| Crystal | Symmetry | Theory | Width of hyperbolic range [eV] | Mean interband ε2 from 800 to 2500 nm |
|---|---|---|---|---|
| IrPd2Zn5 | I4/mmm | DFT-r2SCAN | 0.00 | 42 |
| Mg2NbRh2 | Cmmm | DFT-r2SCAN | 0.00 | 34 |
| SrPtZn₂Ge (strontium platinum zinc germanide) | Imm2 | DFT-r2SCAN | 0.00 | 25 |
| Ti₃VC₂Sb₂ | P3m1 | DFT-r2SCAN | 0.00 | 39 |
| Au₄GaSn intermetallic | C2/m | DFT-r2SCAN | 0.00 | 33 |
| Mg₅Ag₂In₂ intermetallic | Cmce | DFT-r2SCAN | 0.00 | 62 |
| SrPt₄Ga₂Al intermetallic | R3̄m | DFT-r2SCAN | 0.00 | 36 |
| CaZn₂Al₆ intermetallic | P4/mmm | DFT-r2SCAN | 0.00 | 47 |
| YZrNi₄Ga₂ intermetallic | P6̄m2 | DFT-r2SCAN | 0.00 | 29 |
| La₃Rh₈Bi intermetallic | R3m | DFT-r2SCAN | 0.00 | 60 |
| Ca₃Cu₂In₇ intermetallic | R3̄m | DFT-r2SCAN | 0.00 | 43 |
| Rh₃PdSn₂ intermetallic | Cmmm | DFT-r2SCAN | 0.00 | 37 |
| V₆Mo₅Ge (vanadium molybdenum germanide) | Immm | DFT-r2SCAN | 0.00 | 66 |
| Mg2Ni2AuZn5 | P4/mbm | DFT-r2SCAN | 0.00 | 48 |
| Y₃AsTe₂ | Immm | r2SCAN+rVV10 | 0.00 | 6.1 |
| Ca₂RuPdN (calcium ruthenium palladium nitride) | P4/mmm | DFT-r2SCAN | 0.00 | 28 |
| La₂Pt₄GaSi₃ (lanthanum platinum gallium silicide) | P4̄m2 | DFT-r2SCAN | 0.00 | 34 |
| ScNi₄Si (scandium nickel silicide) | Cmmm | DFT-r2SCAN | 0.00 | 45 |
| Pr2Ni5B4 | C2/m | DFT-r2SCAN | 0.00 | 34 |
| BaSr₅Mg₆ intermetallic | Cmmm | DFT-r2SCAN | 0.00 | 20 |
| Sr₃In₂Al₂ intermetallic | Immm | DFT-r2SCAN | 0.00 | 20 |
| La₃Au₂Zn₃ intermetallic | Cmcm | DFT-r2SCAN | 0.00 | 51 |
| LaPd₂ZnAl intermetallic | I4̄m2 | DFT-r2SCAN | 0.00 | 42 |
| Y₂MnRuSi₂ (yttrium manganese ruthenium silicide) | P4̄m2 | DFT-r2SCAN | 0.00 | 26 |
| MgPd4Sn2 | R-3m | DFT-r2SCAN | 0.00 | 17 |
| LaY₃Te₄ (lanthanum yttrium telluride) | Cmmm | r2SCAN+rVV10 | 0.00 | 2.8 |
| Mg₅Pd₂Au intermetallic | Pbam | DFT-r2SCAN | 0.00 | 45 |
| Ca₂MgIr₃Ga₄ intermetallic | P4̄m2 | DFT-r2SCAN | 0.00 | 49 |
| Sc₄RhIr₂ intermetallic | R3̄m | DFT-r2SCAN | 0.00 | 30 |
| Ca₂Ag₂In intermetallic | P4/mbm | DFT-r2SCAN | 0.00 | 31 |
| SrCa₂MgPd intermetallic | P4/mmm | DFT-r2SCAN | 0.00 | 27 |
| CaIrAl₂ intermetallic | Cmcm | DFT-r2SCAN | 0.00 | 28 |